lanthanum nickel rhodium antimonide La₂NiRh₃Sb₄ in P-4m2 by r²SCAN -> hull distance 13 meV/atom, cohesive energy 4.78 eV atom⁻¹, electronic DOS g(EF) 0.62 per eV per atom, unrenormalised electronic heat capacity coefficient 14.6 mJ/(mol K²), mass density 8.73 g/cm³, heat of formation with spin-orbit effects included -0.876 eV atom⁻¹
Ag₃Br₃F in Cmcm by r2SCAN+rVV10 -> hull distance 15 meV/atom, cohesive energy 2.72 eV atom⁻¹, electronic DOS g(EF) 0.49 per eV per atom, unrenormalised electronic heat capacity coefficient 8.12 mJ/(mol K²), mass density 6.09 g/cm³
MoPd4 in I4/m by r²SCAN -> hull distance 11 meV/atom, cohesive energy 4.48 eV atom⁻¹, electronic DOS g(EF) 0.89 per eV per atom, unrenormalised electronic heat capacity coefficient 10.50 mJ/(mol K²), mass density 11.7 g/cm³
bismuth phosphide BiP in C2/m by r2SCAN+rVV10 -> hull distance 80 meV/atom, cohesive energy 2.97 eV atom⁻¹, electronic DOS g(EF) 0.22 per eV per atom, unrenormalised electronic heat capacity coefficient 1.02 mJ/(mol K²), mass density 6.90 g/cm³, heat of formation with spin-orbit effects included 0.095 eV atom⁻¹
Sc-Pd-Au compound Sc₅Pd₄Au in P4/mmm by r²SCAN -> hull distance 3 meV/atom, cohesive energy 4.89 eV atom⁻¹, electronic DOS g(EF) 0.67 per eV per atom, unrenormalised electronic heat capacity coefficient 15.7 mJ/(mol K²), mass density 7.74 g/cm³, heat of formation with spin-orbit effects included -0.900 eV atom⁻¹
Sr2MnIrO6 in I4/m by r2SCAN+U -> hull distance 19 meV/atom, electronic DOS g(EF) 0.42 per eV per atom, unrenormalised electronic heat capacity coefficient 9.8 mJ/(mol K²), mass density 7.08 g/cm³, heat of formation with spin-orbit effects included -2.237 eV atom⁻¹
YCo2SiP in I4mm by r²SCAN -> hull distance 16 meV/atom, cohesive energy 5.25 eV atom⁻¹, electronic DOS g(EF) 0.41 per eV per atom, unrenormalised electronic heat capacity coefficient 4.80 mJ/(mol K²), mass density 6.25 g/cm³
Sm₃Cu₂CmO₈ in P4mm by r²SCAN -> hull distance 0.0 meV/atom, electronic DOS g(EF) 0.14 per eV per atom, unrenormalised electronic heat capacity coefficient 0.38 ×10⁻⁴ k_B/K per atom, mass density 8.61 g/cm³, total mag. moment w/o 4f contribution 0.00 μB per formula unit
La-Pt-Ag-Au compound La₄PtAgAu₂ in R-3m by r²SCAN -> hull distance 60 meV/atom, cohesive energy 4.68 eV atom⁻¹, electronic DOS g(EF) 0.86 per eV per atom, unrenormalised electronic heat capacity coefficient 16.16 mJ/(mol K²), mass density 9.84 g/cm³, heat of formation with spin-orbit effects included -0.789 eV atom⁻¹
Pt₆Ba₂BAs in R-3m by r²SCAN -> hull distance 70 meV/atom, cohesive energy 5.41 eV atom⁻¹, electronic DOS g(EF) 0.43 per eV per atom, unrenormalised electronic heat capacity coefficient 10.2 mJ/(mol K²), mass density 12.97 g/cm³, heat of formation with spin-orbit effects included -0.650 eV atom⁻¹
Hf-Cr-Ru compound Hf₆CrRu₅ in Immm by r²SCAN -> hull distance 39 meV/atom, cohesive energy 6.78 eV atom⁻¹, electronic DOS g(EF) 0.39 per eV per atom, unrenormalised electronic heat capacity coefficient 11.0 mJ/(mol K²), mass density 13.33 g/cm³, heat of formation with spin-orbit effects included -0.692 eV atom⁻¹
La-Pd-Ag compound La₅PdAg₄ in P4/mmm by r²SCAN -> hull distance 25 meV/atom, cohesive energy 3.88 eV atom⁻¹, electronic DOS g(EF) 0.89 per eV per atom, unrenormalised electronic heat capacity coefficient 20.9 mJ/(mol K²), mass density 7.54 g/cm³
Ni-Rh-Pt compound NiRh₄Pt₇ in P-3m1 by r²SCAN -> hull distance 33 meV/atom, cohesive energy 5.53 eV atom⁻¹, electronic DOS g(EF) 1.41 per eV per atom, unrenormalised electronic heat capacity coefficient 39.8 mJ/(mol K²), mass density 17.49 g/cm³, heat of formation with spin-orbit effects included -0.020 eV atom⁻¹
Eu-Ag compound EuAg₂ in Imma by r²SCAN -> hull distance 0.0 meV/atom, cohesive energy 2.94 eV atom⁻¹, electronic DOS g(EF) 0.45 per eV per atom, unrenormalised electronic heat capacity coefficient 3.15 mJ/(mol K²), mass density 8.40 g/cm³
yttrium scandium sulfide Y₃Sc₅S₈ in R-3m by r²SCAN -> hull distance 28 meV/atom, cohesive energy 5.66 eV atom⁻¹, electronic DOS g(EF) 0.53 per eV per atom, unrenormalised electronic heat capacity coefficient 19.8 mJ/(mol K²), mass density 4.09 g/cm³
Sr4Au3Sn in Pmm2 by r²SCAN -> hull distance 52 meV/atom, cohesive energy 3.35 eV atom⁻¹, electronic DOS g(EF) 0.65 per eV per atom, unrenormalised electronic heat capacity coefficient 12.32 mJ/(mol K²), mass density 7.14 g/cm³, heat of formation with spin-orbit effects included -0.763 eV atom⁻¹
Ca-La-Y compound CaLa₄Y₄ in P-1 by r²SCAN -> hull distance 55 meV/atom, cohesive energy 3.76 eV atom⁻¹, electronic DOS g(EF) 0.98 per eV per atom, unrenormalised electronic heat capacity coefficient 20.70 mJ/(mol K²), mass density 4.80 g/cm³
lanthanum gallium silicide La₃GaSi₂ in Pnma by r²SCAN -> hull distance 59 meV/atom, cohesive energy 4.73 eV atom⁻¹, electronic DOS g(EF) 0.53 per eV per atom, unrenormalised electronic heat capacity coefficient 7.44 mJ/(mol K²), mass density 5.58 g/cm³
Ta-W-Mo compound Ta₃WMo₄ in P4/mmm by r²SCAN -> hull distance 14 meV/atom, cohesive energy 6.97 eV atom⁻¹, electronic DOS g(EF) 0.50 per eV per atom, unrenormalised electronic heat capacity coefficient 9.44 mJ/(mol K²), mass density 14.05 g/cm³, heat of formation with spin-orbit effects included -0.177 eV atom⁻¹
Y-Pt-In compound YPt₂In₅ in Immm by r²SCAN -> hull distance 109 meV/atom, cohesive energy 4.02 eV atom⁻¹, electronic DOS g(EF) 0.35 per eV per atom, unrenormalised electronic heat capacity coefficient 6.64 mJ/(mol K²), mass density 9.84 g/cm³, heat of formation with spin-orbit effects included -0.571 eV atom⁻¹
zirconium aluminum carbide Zr₅Al₃C in P6₃/mcm by r²SCAN -> hull distance 61 meV/atom, cohesive energy 5.77 eV atom⁻¹, electronic DOS g(EF) 0.69 per eV per atom, unrenormalised electronic heat capacity coefficient 14.67 mJ/(mol K²), mass density 5.41 g/cm³
AlGeTe3 in Cmc21 by r2SCAN+rVV10 -> hull distance 76 meV/atom, cohesive energy 3.28 eV atom⁻¹, electronic DOS g(EF) 0.47 per eV per atom, unrenormalised electronic heat capacity coefficient 5.60 mJ/(mol K²), mass density 5.33 g/cm³, heat of formation with spin-orbit effects included -0.217 eV atom⁻¹
strontium yttrium rhodium oxide Sr₂YRhO₆ in Fm-3m by r²SCAN -> hull distance 33 meV/atom, cohesive energy 5.53 eV atom⁻¹, electronic DOS g(EF) 0.32 per eV per atom, unrenormalised electronic heat capacity coefficient 7.5 mJ/(mol K²), mass density 5.57 g/cm³
chromium tin selenide Cr₃Sn₂Se₈ in C2/m by r²SCAN -> hull distance 37 meV/atom, cohesive energy 3.49 eV atom⁻¹, electronic DOS g(EF) 0.08 per eV per atom, unrenormalised electronic heat capacity coefficient 2.5 mJ/(mol K²), mass density 5.53 g/cm³, heat of formation with spin-orbit effects included -0.624 eV atom⁻¹
Ca4InGe in C2/c by r²SCAN -> hull distance 65 meV/atom, cohesive energy 2.97 eV atom⁻¹, electronic DOS g(EF) 0.22 per eV per atom, unrenormalised electronic heat capacity coefficient 3.12 mJ/(mol K²), mass density 3.07 g/cm³
BaSr3Pt2 in C2/m by r2SCAN+rVV10 -> hull distance 44 meV/atom, cohesive energy 4.01 eV atom⁻¹, electronic DOS g(EF) 0.40 per eV per atom, unrenormalised electronic heat capacity coefficient 5.70 mJ/(mol K²), mass density 5.55 g/cm³, heat of formation with spin-orbit effects included -0.576 eV atom⁻¹
YPt4In in F-43m by r²SCAN -> hull distance 42 meV/atom, cohesive energy 5.74 eV atom⁻¹, electronic DOS g(EF) 0.59 per eV per atom, unrenormalised electronic heat capacity coefficient 8.28 mJ/(mol K²), mass density 14.96 g/cm³, heat of formation with spin-orbit effects included -0.845 eV atom⁻¹
La5Sb2 in C2/c by r2SCAN+rVV10 -> hull distance 88 meV/atom, cohesive energy 4.67 eV atom⁻¹, electronic DOS g(EF) 0.72 per eV per atom, unrenormalised electronic heat capacity coefficient 11.97 mJ/(mol K²), mass density 6.45 g/cm³, heat of formation with spin-orbit effects included -0.849 eV atom⁻¹
CsCl-type RhHo by r²SCAN -> hull distance 0.0 meV/atom, electronic DOS g(EF) 0.41 per eV per atom, unrenormalised electronic heat capacity coefficient 1.94 mJ/(mol K²), mass density 11.51 g/cm³
Nb₃SeS₃ in P6₃/m by r²SCAN -> hull distance 38 meV/atom, cohesive energy 5.58 eV atom⁻¹, electronic DOS g(EF) 0.44 per eV per atom, unrenormalised electronic heat capacity coefficient 7.28 mJ/(mol K²), mass density 5.24 g/cm³
Ag₆SbO₆ in P-31c by r²SCAN -> hull distance 0.0 meV/atom, cohesive energy 3.37 eV atom⁻¹, electronic DOS g(EF) 0.34 per eV per atom, unrenormalised electronic heat capacity coefficient 10.4 mJ/(mol K²), mass density 7.80 g/cm³, heat of formation with spin-orbit effects included -0.540 eV atom⁻¹
NbBSe in R-3m by r2SCAN+rVV10 -> hull distance 0.0 meV/atom, cohesive energy 6.19 eV atom⁻¹, electronic DOS g(EF) 0.20 per eV per atom, unrenormalised electronic heat capacity coefficient 1.41 mJ/(mol K²), mass density 6.68 g/cm³